Computed values

SrIr2O6 [P-31m] by r2SCAN -> unit cell volume (Z = 1) 126.5 Å³
TlF [Pbcm] by r²SCAN+rVV10 -> unit-cell volume 163.1 Å³, number of formula units Z 4
PdPBr3 [C2/m] by r²SCAN+rVV10 -> cell volume 595.4 Å³, number of formula units Z 4
Tl2Cd3Te4 [Ibam] by r2SCAN -> volume of the conventional unit cell (36 atoms) 1258 Å³
TiPd2 [Fmmm] by SOGGA -> unit cell volume (Z = 4) 177.0 Å³
GeSc2Se3S [Imm2] by PET-OMAD-S (machine-learned potential) -> unit cell volume (14 atoms) 309.1 Å³
Ir3Be2Si [P-3m1] by PBEsol -> unit cell volume 68.40 Å³, number of formula units Z 1
NaAl(CO3)2 [R-3] by r2SCAN -> volume of the conventional unit cell (hexagonal axes, Z = 3) 290.7 Å³
Nd6ScMg22 [R3m] by r2SCAN -> volume of the conventional unit cell (hexagonal axes) 2259 Å³, number of formula units Z 3, volume per atom 25.96 Å³
Y2GaAs3 [P-6m2] by PBEsol -> unit cell volume (Z = 1) 136.1 Å³, volume per atom 22.69 Å³
T2-MgAl2C2 by HSEsol -> volume of the unit cell 56.00 Å³, number of formula units Z 1
LaTe3 [Cmcm] by r²SCAN+rVV10 -> unit cell volume 517.3 Å³, number of atoms in the cell 16
Sb3AsO4F4 [P1] by rVV10 -> unit-cell volume (Z = 1) 205.5 Å³
Na7LiSe4 [P-43m] by PET-OMat-S (machine-learned potential) -> unit-cell volume 309.1 Å³, number of formula units Z 1, volume per atom 25.76 Å³
RbCdIrI4Cl2 [C2] by PBEsol -> unit-cell volume 654.0 Å³, number of atoms in the cell 18
SrO4 [P2/m] by r2SCAN -> cell volume 74.41 Å³, number of formula units Z 1, volume per atom 14.88 Å³
K3SrY2Sc6Ni6Bi7Se3 [R3m] by r²SCAN+rVV10 -> unit cell volume (hexagonal axes) 2191 Å³, number of formula units Z 3, volume per atom 26.08 Å³
KNiO2 [C2/m] by r²SCAN+U -> unit cell volume (16 atoms) 274.9 Å³
CuCr2Se3Cl [P41] by r²SCANh -> unit-cell volume (28 atoms) 566.7 Å³
Hg5S4Se [Cm] by Stillinger-Weber (force field) -> unit-cell volume 513.9 Å³, number of formula units Z 2
Y2CN2O2 [P-3m1] by PBEsol -> unit cell volume (7 atoms) 95.64 Å³
Ba3OSeS [P21/m] by r²SCAN+rVV10 -> cell volume 404.3 Å³, number of formula units Z 2
Pt6ZnGa [Cmmm] by r2SCAN -> volume of the unit cell (Z = 2) 239.6 Å³
Ti2MoP2 [P4/mbm] by r²SCAN-L -> cell volume 142.3 Å³, number of atoms in the cell 10, volume per atom 14.23 Å³